{"formula": "wurtzite AlN", "sg": "P63mc", "case": "Sc on Al's site", "xc": "HSE06", "remark": "shallow levels aren't counted", "only thermodynamically stable charge state [e]": 0}
{"formula": "BaCaInZn", "sg": "F-43m", "case": "Ba_{Ca}⁰ center, 32-atom cell", "xc": "PBEsol", "DOS within ~0.4 eV of EF [states/eV per atom]": 0.704}
{"formula": "CmH2At", "sg": "R-3m", "xc": "r2SCAN+rVV10", "hole effective mass in the ab plane [m_e]": 0.62, "hole effective mass along [001] [m_e]": 15}
{"formula": "Mg12Zn3MoTe16", "sg": "I-42m", "xc": "r2SCAN+rVV10", "ρ [g/cm³]": 4.22, "decomposition energy (negative if stable) [meV atom⁻¹]": 98, "crystal binding energy relative to isolated atoms [eV/atom]": 3.07}
{"formula": "RbLiTlF5", "sg": "C2/c", "xc": "r2SCAN", "hull distance [meV atom⁻¹]": 36, "crystal binding energy relative to isolated atoms [eV/atom]": 3.66, "ρ [g/cm³]": 4.68, "ΔEf with SOC [eV/atom]": -2.542}
{"formula": "C", "case": "interstitial Pt diffusion, diamond-cubic, neutral charge state", "xc": "RPA+ on HSE06's orbitals", "remark": "HSE06's own value at that k-point differs by 0.41 eV from that with the cell's usual sampling, so the defect's levels disperse or its state differs", "barrier to long-range migration in 3D [eV]": 4.68}
{"formula": "CaTi2Ir2", "sg": "I4/mmm", "case": "at 2.5 GPa", "xc": "LDA", "DOS within ~0.2 eV of EF [states/eV per atom]": 0.829}
{"formula": "PtxTi1−xSe2 (x = 0.857)", "sg": "P-3m1", "case": "random solid solution", "xc": "HSE06", "theoretical band gap [eV]": 0.5}